Simulation summary

compound & symmetry & system & theory & remark & highest power factor over relaxation time (300 K) [×10¹⁰ W/(m K² s)] & highest power factor over relaxation time (600 K) [×10¹⁰ W/(m K² s)] & highest power factor over relaxation time (900 K) [×10¹⁰ W/(m K² s)] \\
\hline
SrTiGeO₅ & P2₁/c, monoclinic & electron transport & r2SCAN + spin-orbit coupling & - & 8.0 & 18 & 28 \\
zinc oxide & F4̄3m, cubic & free holes & HSE06 + spin-orbit coupling & - & 21 & 56 & 90 \\
SrCF & C2/m, monoclinic & free holes & HSE06 + spin-orbit coupling & The holes are so heavy that they may hop rather than move in bands, which the calculation assumes & 7.9 & 9.3 & 9.1 \\
InB₃O₆ & C2, monoclinic & electron transport & r2SCAN + spin-orbit coupling & - & 3.2 & 8.8 & 16 \\
CaSc2O4 & Cmcm & holes & HSE06 + spin-orbit coupling & - & 11 & 22 & 34 \\
NaBrO2·3H2O & P-1 & electrons & HSE06 + spin-orbit coupling & - & 13 & 28 & 41 \\
STO & P2₁/m, monoclinic & electron transport & r2SCAN + spin-orbit coupling & The electrons are so heavy that they may hop rather than move in bands, which the calculation assumes & 7.2 & 9.0 & 9.1 \\
Ba₂LaInO₅ & Cmc2₁, orthorhombic & free holes & r2SCAN + spin-orbit coupling & - & 7.3 & 11 & 12 \\